Ca3BeSiN4 in C2 was studied in r²SCAN, where its net magnetic moment equals 0.00 μB per formula unit.
Within r²SCAN, V3Mg2O8 in P6_3mc, no. 186 is found to have a net magnetic moment of 3.00 μB per formula unit.
Ga20Au11K in P-3m1, no. 164 was studied in r2SCAN+rVV10, where its net magnetic moment equals 0.00 μB per formula unit.
HgBaF6 in R-3m, no. 166 was studied in r²SCAN, where its net magnetic moment equals 0.00 μB per formula unit.
Within PBEsol, CrZr4CN4 in Imm2, no. 44 (remark: another spin order may be lower) is found to have a net magnetic moment of 2.14 μB per formula unit.
MgRbBO3 in P2_13, no. 198 was studied in r²SCAN, where its net magnetic moment equals 0.00 μB per formula unit.
CoZn in Pnma was studied in PBEsol, where its net magnetic moment equals 1.25 μB per formula unit.
Within PBEsol+U, Ag2FeCuP2O8 in P-4 (remark: another spin order may be lower) is found to have a net magnetic moment of 5.00 μB per formula unit.
Mn5Cr3As8 in C2/m, no. 12 was studied in r²SCAN, where its net magnetic moment equals 27.65 μB per formula unit.
hexagonal Pd2Ge in P-62m was studied in PBEsol, where its net magnetic moment equals 0.00 μB per formula unit.
Within PBEsol, Ga4In3Sr11 in Fm-3m, no. 225 is found to have a net magnetic moment of 0.00 μB per formula unit.
Within r²SCAN, IrOsO4 in Cmmm is found to have a net magnetic moment of 0.00 μB per formula unit.
Within PBEsol, Hf2CaN3 in P6_3/mmc, no. 194 is found to have a net magnetic moment of 0.00 μB per formula unit.
BaClF in P2_13, no. 198 was studied in r2SCAN0, where its net magnetic moment equals 0.00 μB per formula unit.
Within r2SCAN+U, Pt2PdNi3O9 in P3c1, no. 158 is found to have a net magnetic moment of 0.00 μB per formula unit.
Within r²SCAN, NiMg in Fd-3m, no. 227 is found to have a net magnetic moment of 0.00 μB per formula unit.
MnAg6Br12 in R-3, no. 148 was studied in r2SCAN+U+rVV10, where its net magnetic moment equals 3.79 μB per formula unit.
CrGeO3(OH) in Pm was studied in r²SCAN, where its net magnetic moment equals 0.00 μB per formula unit.
Within r2SCAN+rVV10, MnCaI4 in C2/m, no. 12 is found to have a net magnetic moment of 0.00 μB per formula unit.
V2Cs3Br7 in Cmmm, no. 65 was studied in r²SCAN, where its net magnetic moment equals 0.00 μB per formula unit.
AgMgAcSb2 in P3m1, no. 156 was studied in r2SCAN+rVV10, where its net magnetic moment equals 0.00 μB per formula unit.
Within PBE0, Al2LiRbSe4 in Cc, no. 9 is found to have a net magnetic moment of 0.00 μB per formula unit.
Within HSE06+D3, Mg5Te4Se in R-3m, no. 166 is found to have a net magnetic moment of 0.00 μB per formula unit.
Within r2SCAN+U, Mo2O5 in Cccm is found to have a net magnetic moment of 0.00 μB per formula unit.
Within r²SCAN, In3Rh2Ti3 in P-62m, no. 189 is found to have a net magnetic moment of 0.00 μB per formula unit.
Within r²SCAN, ZnPd2Ba3P3 in P-62m, no. 189 is found to have a net magnetic moment of 0.00 μB per formula unit.
Th2BaN3F in Pnma, no. 62 was studied in r2SCAN+rVV10, where its net magnetic moment equals 0.00 μB per formula unit.
Within r2SCAN+rVV10, La3Si2 in P4/mbm (remark: the magnetic order is undecided) is found to have a net magnetic moment of 0.73 μB per formula unit.
Zn17Y2 in R-3m, no. 166 was studied in r²SCAN, where its net magnetic moment equals 0.00 μB per formula unit.
MoO3 in P31m, no. 157 was studied in r²SCAN, where its net magnetic moment equals 0.00 μB per formula unit.
Zn2GaAl in P4/mmm was studied in r²SCAN, where its net magnetic moment equals 0.00 μB per formula unit.
Ag2Mg5Ba in Immm, no. 71 was studied in r²SCAN, where its net magnetic moment equals 0.00 μB per formula unit.